Calculations on YRu4Si2 (space group P42/mnm) with r²SCAN yield a DOS at the Fermi level of 0.76 per eV per atom. With r²SCAN, we obtain for Lu3Ru (space group Pnma) a DOS at the Fermi level of 0.53 per eV per atom. With r²SCAN, we obtain for TaNb5Mo6 (space group Immm) a DOS at the Fermi level of 0.56 per eV per atom. With r²SCAN, we obtain for Ag5Te4 (space group I4/m) a DOS at the Fermi level of 0.46 per eV per atom. Calculations on Ti2TaGe2 (space group P4/mbm) with r²SCAN yield a DOS at the Fermi level of 0.43 per eV per atom. Calculations on In3Ga (space group Fm-3m) with r²SCAN yield a DOS at the Fermi level of 0.46 per eV per atom. Calculations on YSc3P4 (space group Cmmm) with r²SCAN yield a DOS at the Fermi level of 0.099 per eV per atom. With r2SCAN+rVV10, we obtain for MnPdTe2 (space group R3m) a DOS at the Fermi level of 0.41 per eV per atom. With r2SCAN+U+rVV10, we obtain for Cs2RbNiBr6 (space group P-3m1) a DOS at the Fermi level of 0.22 per eV per atom. Calculations on La2YPt2AgIn3 (space group Amm2) with r²SCAN yield a DOS at the Fermi level of 0.47 per eV per atom. With r2SCAN+rVV10, we obtain for SrScBi (space group I4/mmm) a DOS at the Fermi level of 0.66 per eV per atom. With r²SCAN, we obtain for dhcp FeH (space group P63/mmc) a DOS at the Fermi level of 0.47 per eV per atom. With r²SCAN, we obtain for Co14NiIr (space group P4/mmm) a DOS at the Fermi level of 0.75 per eV per atom. With r²SCAN, we obtain for Rh3PtGa2 (space group P2/m) a DOS at the Fermi level of 0.67 per eV per atom. With r²SCAN, we obtain for In5Bi (space group C2/m) a DOS at the Fermi level of 0.49 per eV per atom. Calculations on HfFeRhGa (space group F-43m) with r²SCAN yield a DOS at the Fermi level of 0.099 per eV per atom. Calculations on BaAu4Al4 (space group I4/m) with r²SCAN yield a DOS at the Fermi level of 0.18 per eV per atom. With r²SCAN, we obtain for AgIrSbO6 (space group P-31c) a DOS at the Fermi level of 0.22 per eV per atom. With r²SCAN, we obtain for Pr3Ni2Ga2 (space group Pbcm) a DOS at the Fermi level of 0.64 per eV per atom. Calculations on La5Ge2C2 (space group Pbam) with r²SCAN yield a DOS at the Fermi level of 0.18 per eV per atom. With r²SCAN, we obtain for CaCuAu4Zn2 (space group R-3m) a DOS at the Fermi level of 0.31 per eV per atom. Calculations on CaPd2Al2 (space group P4/nmm) with r²SCAN yield a DOS at the Fermi level of 0.48 per eV per atom. With r2SCAN+rVV10, we obtain for BaMgAs2 (space group I4/mmm) a DOS at the Fermi level of 0.20 per eV per atom. With r²SCAN, we obtain for La2Sc2Ge2H (space group I4/mmm) a DOS at the Fermi level of 0.48 per eV per atom. With r²SCAN, we obtain for GdCoAl5 (space group P4/mmm) a DOS at the Fermi level of 0.24 per eV per atom. Calculations on Cu2GeO3 (space group Imm2) with r²SCAN yield a DOS at the Fermi level of 0.017 per eV per atom. With r²SCAN, we obtain for SrRh2SnBi (space group P4/nmm) a DOS at the Fermi level of 0.67 per eV per atom. With r²SCAN, we obtain for Zr2RuPd (space group P4/mmm) a DOS at the Fermi level of 0.79 per eV per atom. With r²SCAN, we obtain for Mg2AgIn2 (space group Amm2) a DOS at the Fermi level of 0.34 per eV per atom. Calculations on BaEuAg2 (space group Pmn21) with r²SCAN yield a DOS at the Fermi level of 0.65 per eV per atom. Calculations on Mg2Sb (space group I4/mmm) with r²SCAN yield a DOS at the Fermi level of 0.20 per eV per atom. With r2SCAN+U+rVV10, we obtain for CsLi2Cu2Br6 (space group C2/m) a DOS at the Fermi level of 0.11 per eV per atom.